Simulation summary

When hexagonal AsPtSr (space group P63/mmc) is calculated with WC, the unit cell volume is 140.2 Å³, the number of atoms in the cell is 6 and the volume per atom is 23.36 Å³.
When orthorhombic BaHfO6Sc2 (space group Pmc21) is calculated with DFT-PBEsol, the volume of the unit cell is 249.6 Å³ and the number of formula units Z is 2.
We ran DFT-r2SCAN on cubic Os4Zr11 (space group Fm-3m) and found that its volume of the conventional unit cell is 2446 Å³, its number of atoms in the cell is 120 and its volume per atom is 20.38 Å³.
We ran DFT-r2SCAN on LaYInGa (space group P4mm) and found that its conventional cell volume is 106.6 Å³ and its number of atoms in the cell is 4.
We ran SG4 on NaRb2TlCl6 (space group R-3) and found that its conventional cell volume (hexagonal axes, Z = 3) is 885.4 Å³ and its volume per atom is 29.51 Å³.
When tetragonal Ru2Ta3 (space group P4/mmm) is calculated with DFT-r2SCAN, the conventional cell volume (Z = 2) is 161.8 Å³.
When hexagonal Ga2Ni2ScTi (space group P63/mmc) is calculated with DFT-r2SCAN, the unit cell volume is 177.2 Å³ and the number of atoms in the cell is 12.
We ran DFT-r2SCAN on monoclinic CuGaO (space group C2/m) and found that its volume of the unit cell is 1771 Å³ and its number of formula units Z is 52.
When Li19Cd10In2Sn8SbS39 (space group P1) is calculated with DFT-r2SCAN, the unit cell volume (79 atoms) is 1823 Å³ and the volume per atom is 23.07 Å³.
When cubic Ag4AsMg4Sb3 (space group P-43m) is calculated with DFT (LDA), the cell volume is 254.6 Å³, the number of formula units Z is 1 and the volume per atom is 21.22 Å³.
When orthorhombic CuK3O2 (space group Ibam) is calculated with DFT-HSE06, the unit-cell volume (24 atoms) is 488.0 Å³ and the volume per atom is 20.33 Å³.
When Ti2TcAl (space group Fm-3m) is calculated with DFT-r2SCAN, the unit cell volume is 245.4 Å³ and the number of formula units Z is 4.